First-principles data

At the DFT-r2SCAN level, Mn4Ni7Si6 (Im-3m, no. 229) shows a unit cell volume (34 atoms) of 413.1 Å³. According to r2SCAN+rVV10, Pb3InTe4 (R-3m, no. 166) has a volume of the unit cell (hexagonal axes, 24 atoms) of 790.3 Å³. At the MACE-MPA-0 (machine-learned potential) level, Hf2Ti3Ir (R-3m) shows a cell volume (hexagonal axes, 18 atoms) of 325.6 Å³. According to EAM (force field), CoNi5 (Cmmm) has a cell volume V (Z = 2) of 131.3 Å³. At the PBE+D3(BJ) level, ZrVSe2Te2 (Pm, no. 6) shows a conventional cell volume of 142.9 Å³, a number of atoms in the cell of 6 and a volume per atom of 23.81 Å³. According to GFN1-xTB (tight binding), GeCSi10 (Cm, no. 8) has a conventional cell volume (24 atoms) of 486.4 Å³. According to PET-OMat-S (machine-learned potential), LaBiO3 (R-3, no. 148) has a cell volume V (hexagonal axes, Z = 6) of 531.2 Å³. At the Stillinger-Weber (force field) level, HgCd3S2Te2 (P3m1) shows a unit-cell volume of 232.5 Å³, a number of formula units Z of 1 and a volume per atom of 29.07 Å³. At the DFT-PBEsol level, Ti4NbN4 (I4/m, no. 87) shows a conventional cell volume of 188.1 Å³ and a number of atoms in the cell of 18. According to DFT-PBEsol, CaZn3S2Se2 (Amm2) has a unit-cell volume of 354.5 Å³ and a number of formula units Z of 2. At the DFT-r2SCAN level, Y2Ge3 (P4/mbm) shows a volume of the conventional unit cell (10 atoms) of 218.8 Å³. At the DFT-PBEsol level, RbNaZn2P2 (P4mm, no. 99) shows a cell volume V of 132.8 Å³ and a number of formula units Z of 1. At the BEEF-vdW level, Ti2Sn (I4/mmm, no. 139) shows a volume of the unit cell (Z = 2) of 110.9 Å³. At the OFR2 level, Mg2SO (Cmmm, no. 65) shows a unit cell volume (Z = 4) of 273.1 Å³. According to DFT-r2SCAN, gamma-nickel has a unit cell volume of 42.10 Å³ and a number of atoms in the cell of 4. At the MACE-MPA-0+D3(BJ) (machine-learned potential) level, InGaSSe (R3m, no. 160) shows a volume of the conventional unit cell (hexagonal axes) of 620.7 Å³ and a number of formula units Z of 6. According to DFT-r2SCAN, Ti5W3B4N4 (Pmm2, no. 25) has a conventional cell volume (Z = 1) of 159.7 Å³. At the DFT-r2SCAN level, Mg5Fe3H20 (Cm, no. 8) shows a volume of the unit cell (56 atoms) of 397.0 Å³. According to PET-MAD-S 1.6 (machine-learned potential), NaSnS2 (R-3m) has a unit cell volume (hexagonal axes) of 265.7 Å³ and a number of formula units Z of 3. At the PET-OMat-S (machine-learned potential) level, SrTiNi2Sb2 (R3m, no. 160) shows a unit cell volume (hexagonal axes) of 388.6 Å³ and a number of atoms in the cell of 18. According to DFT-PBE, PdAg3 (Pnnm, no. 58) has a volume of the conventional unit cell (Z = 2) of 136.8 Å³. According to r2SCANh, L12 Pd3Sn has a unit cell volume of 63.60 Å³ and a number of atoms in the cell of 4. According to DFT-r2SCAN, K3AgO (Pm-3m) has a volume of the unit cell of 148.2 Å³ and a number of atoms in the cell of 5. At the PET-OMat-S (machine-learned potential) level, Sc4Ni5Zn (P4/mmm, no. 123) shows a unit cell volume (10 atoms) of 150.6 Å³.